Computed values

formula  symmetry  case  functional  remark  defect formation energy ΔHD,q (q = +3, EF = EV) [eV]  defect formation energy ΔHD,q (q = +2, EF = EV) [eV]  defect formation energy ΔHD,q (q = +1, EF = EV) [eV]  defect formation energy ΔHD,q (q = 0, EF = EV) [eV]  defect formation energy ΔHD,q (q = -1, EF = EV) [eV]  defect formation energy ΔHD,q (q = -2, EF = EV) [eV]
K2Te  Fm-3m  interstitial Te, in the growth that favours it most  r²SCAN+rVV10 with HSE06 band edges  further charges may be stable  1.01  0.38  0.90  1.28  3.15  5.39